Within RPBE, a (110)-oriented L10 PdMn surface (remark: on (110), C next to Mn and Pd, O to Mn) is found to have a RPBE energy of CO2 fragments coadsorbed on neighboring sites of 0.10 eV.